B12PbSn (No. 123), pressurized to 6 GPa / GGA-PBE / volume change: -3.635 %